Simulation summary

compound; symmetry; functional; result
ordered Si0.5Ge0.5S2; P1, No. 1; hybrid DFT (HSE06); "volume of the unit cell 563.9 Å³; number of atoms in the cell 24; volume per atom 23.50 Å³"
InGaAl3N5; R3m, No. 160; DFT (PBEsol); "volume of the unit cell (hexagonal axes) 348.2 Å³; number of formula units Z 3"
Ti4MoPd3; P4/mmm, No. 123; r2SCAN-L; volume of the unit cell (8 atoms) 126.5 Å³
chalcopyrite-type ZnSiP2; -; hybrid DFT (HSE06); "volume of the unit cell 305.5 Å³; number of atoms in the cell 16"